Simulation summary

r2SCAN shifted to the HSE06 gap gives pyrite-type magnesium peroxide an onset of direct absorption at 10 per μm of 6.64 eV, a direct absorption at 589 nm of 0.00 per μm and an efficiency of an ideal solar cell 0.5 μm thick by direct absorption of 0.0 %.

r2SCAN shifted to the HSE06 gap predicts that Na3HPo (space group #221) has an onset of direct absorption at 10 per μm of 3.18 eV, a direct absorption at 589 nm of 0.00 per μm and an efficiency of an ideal solar cell 0.5 μm thick by direct absorption of 4.6 %.

r2SCAN shifted to the HSE06 gap predicts that perovskite potassium tantalate has an onset of direct absorption at 10 per μm of 4.44 eV, a direct absorption at 589 nm of 0.00 per μm and an efficiency of an ideal solar cell 0.5 μm thick by direct absorption of 0.0 %.

r2SCAN shifted to the HSE06 gap gives NbInF6 (space group #225) an onset of direct absorption at 10 per μm of 6.25 eV, a direct absorption at 589 nm of 0.00 per μm and an efficiency of an ideal solar cell 0.5 μm thick by direct absorption of 0.0 %.

r2SCAN shifted to the HSE06 gap gives CsF2 (space group #139) an onset of direct absorption at 10 per μm of 4.74 eV, a direct absorption at 589 nm of 0.00 per μm and an efficiency of an ideal solar cell 0.5 μm thick by direct absorption of 0.0 %.

r2SCAN+U shifted to the HSE06 gap predicts that MnAg3F7 (space group #8) has an onset of direct absorption at 10 per μm of 1.10 eV and an efficiency of an ideal solar cell 0.5 μm thick by direct absorption of 30.1 %.

r2SCAN+rVV10 shifted to the HSE06 gap predicts that RaK6Br8 (space group #225) has an onset of direct absorption at 10 per μm of 6.38 eV, a direct absorption at 589 nm of 0.00 per μm and an efficiency of an ideal solar cell 0.5 μm thick by direct absorption of 0.0 %.

r2SCAN shifted to the HSE06 gap gives PuCdF6 (space group #225) an onset of direct absorption at 10 per μm of 7.08 eV, a direct absorption at 589 nm of 0.00 per μm and an efficiency of an ideal solar cell 0.5 μm thick by direct absorption of 0.0 %.

r2SCAN shifted to the HSE06 gap predicts that AlTl2LiCl6 (space group #225) has an onset of direct absorption at 10 per μm of 5.74 eV, a direct absorption at 589 nm of 0.00 per μm and an efficiency of an ideal solar cell 0.5 μm thick by direct absorption of 0.0 %.

r2SCAN shifted to the HSE06 gap gives UPbRb2O6 (space group #225) an onset of direct absorption at 10 per μm of 3.14 eV, a direct absorption at 589 nm of 0.00 per μm and an efficiency of an ideal solar cell 0.5 μm thick by direct absorption of 5.3 %.

r2SCAN shifted to the HSE06 gap predicts that ErRb3F6 (space group #225) has an onset of direct absorption at 10 per μm of 9.12 eV, a direct absorption at 589 nm of 0.00 per μm and an efficiency of an ideal solar cell 0.5 μm thick by direct absorption of 0.0 %.

r2SCAN shifted to the HSE06 gap predicts that K6O5AsCl (space group #216) has an onset of direct absorption at 10 per μm of 4.38 eV, a direct absorption at 589 nm of 0.00 per μm and an efficiency of an ideal solar cell 0.5 μm thick by direct absorption of 3.1 %.

r2SCAN shifted to the HSE06 gap predicts that silver hexafluoroantimonate (AgSbF6) (space group #225) has an onset of direct absorption at 10 per μm of 4.93 eV, a direct absorption at 589 nm of 0.00 per μm and an efficiency of an ideal solar cell 0.5 μm thick by direct absorption of 0.3 %.

r2SCAN shifted to the HSE06 gap gives VMgTlO4 (space group #216) an onset of direct absorption at 10 per μm of 5.02 eV, a direct absorption at 589 nm of 0.00 per μm and an efficiency of an ideal solar cell 0.5 μm thick by direct absorption of 0.0 %.

r2SCAN shifted to the HSE06 gap predicts that Na3OsO5 (space group P3121) has an onset of direct absorption at 10 per μm of 1.99 eV, a direct absorption at 589 nm of 33 per μm and an efficiency of an ideal solar cell 0.5 μm thick by direct absorption of 17.0 %.

r2SCAN+rVV10 shifted to the HSE06 gap gives K4Os2OCl10 (space group I4/mmm) an onset of direct absorption at 10 per μm of 2.05 eV.

r2SCAN+U+rVV10 shifted to the HSE06 gap predicts that Cs2MnSnBr6 (space group Fm-3m) has an onset of direct absorption at 10 per μm of 3.38 eV, a direct absorption at 589 nm of 0.00 per μm and an efficiency of an ideal solar cell 0.5 μm thick by direct absorption of 4.5 %.

r2SCAN shifted to the HSE06 gap gives Np3Ba4LiO12 (space group #229) an onset of direct absorption at 10 per μm of 3.25 eV, a direct absorption at 589 nm of 0.00 per μm and an efficiency of an ideal solar cell 0.5 μm thick by direct absorption of 3.9 %.

r2SCAN shifted to the HSE06 gap predicts that CrSrAtO6 (space group #149) has an onset of direct absorption at 10 per μm of 1.56 eV and an efficiency of an ideal solar cell 0.5 μm thick by direct absorption of 28.8 %.

r2SCAN shifted to the HSE06 gap gives calcium gallate (CaGa2O4) (space group #227) an onset of direct absorption at 10 per μm of 5.52 eV, a direct absorption at 589 nm of 0.00 per μm and an efficiency of an ideal solar cell 0.5 μm thick by direct absorption of 0.0 %.

r2SCAN shifted to the HSE06 gap predicts that ZrSr2GeO6 (space group #225) has an onset of direct absorption at 10 per μm of 6.68 eV, a direct absorption at 589 nm of 0.00 per μm and an efficiency of an ideal solar cell 0.5 μm thick by direct absorption of 0.0 %.

r2SCAN+rVV10 shifted to the HSE06 gap gives LiFr2SbBr6 (space group #225) an onset of direct absorption at 10 per μm of 3.50 eV, a direct absorption at 589 nm of 0.00 per μm and an efficiency of an ideal solar cell 0.5 μm thick by direct absorption of 1.2 %.

r2SCAN+U shifted to the HSE06 gap predicts that cubic lanthanum chromite has an onset of direct absorption at 10 per μm of 4.79 eV, a direct absorption at 589 nm of 0.00 per μm and an efficiency of an ideal solar cell 0.5 μm thick by direct absorption of 0.0 %.

r2SCAN+rVV10 shifted to the HSE06 gap gives Rb3HTe (space group Pm-3m) an onset of direct absorption at 10 per μm of 3.81 eV, a direct absorption at 589 nm of 0.00 per μm and an efficiency of an ideal solar cell 0.5 μm thick by direct absorption of 1.0 %.

r2SCAN+rVV10 shifted to the HSE06 gap gives SnCdCs2Cl6 (space group #225) an onset of direct absorption at 10 per μm of 3.41 eV, a direct absorption at 589 nm of 0.00 per μm and an efficiency of an ideal solar cell 0.5 μm thick by direct absorption of 1.2 %.

r2SCAN+rVV10 shifted to the HSE06 gap gives GaNaFr2Cl6 (space group #225) an onset of direct absorption at 10 per μm of 7.30 eV, a direct absorption at 589 nm of 0.00 per μm and an efficiency of an ideal solar cell 0.5 μm thick by direct absorption of 0.0 %.

r2SCAN shifted to the HSE06 gap gives KMgCl3 (space group Pm-3m) an onset of direct absorption at 10 per μm of 7.41 eV, a direct absorption at 589 nm of 0.00 per μm and an efficiency of an ideal solar cell 0.5 μm thick by direct absorption of 0.0 %.